Calculated properties

We ran r2SCAN on YNiZnGa₂ (I4̄m2) and found that its elastic constant C11 is 151 GPa, its elastic constant C12 is 70.4 GPa, its elastic constant C13 is 84.1 GPa, its elastic constant C33 is 148 GPa, its elastic constant C44 is 38.5 GPa and its elastic constant C66 is 42.3 GPa.
We ran r2SCAN+rVV10 on C₆H₈Na₂O₁₁S₂ (P1̄) and found that its elastic constant C44 is 22.4 GPa, its elastic constant C55 is 6.9 GPa, its elastic constant C66 is 6.8 GPa, its elastic constant C14 is 1.7 GPa, its elastic constant C15 is -1.4 GPa and its elastic constant C16 is -0.8 GPa.
When Tl2SnS3 (C2/m) is calculated with r2SCAN+rVV10, the elastic constant C44 is 10.9 GPa, the elastic constant C55 is 3.0 GPa, the elastic constant C66 is 18.5 GPa, the elastic constant C15 is -3.8 GPa, the elastic constant C25 is -2.3 GPa and the elastic constant C35 is -2.4 GPa.
We ran r2SCAN on Sr₂MgGe₂O₇ (P4̄2₁m) and found that its elastic constant C11 is 139 GPa, its elastic constant C12 is 65.4 GPa, its elastic constant C13 is 52.2 GPa, its elastic constant C33 is 139 GPa, its elastic constant C44 is 32.8 GPa and its elastic constant C66 is 50.0 GPa.